formula, symmetry, case, method, remark, result
RbFe2S3, Cmcm, at 300 K, r²SCAN, -, median mean free path Λ of thermal energy carriers 9.5 nm; median group velocity of heat-carrying phonons 2.1 km/s; median relaxation time τ of the heat carriers 3.6 ps
A15 Ti3Hg, Pm-3n, -, SevenNet-0 (machine-learned potential), without LO-TO splitting, highest-frequency Γ mode without LO–TO splitting 231 1/cm